First-principles data

NbRuSb half-Heusler, vacant ruthenium site (Va_Ru), in the growth regime where the defect forms most readily by r²SCAN with HSE06 band edges -> formation energy with Fermi level in mid gap 1.81 eV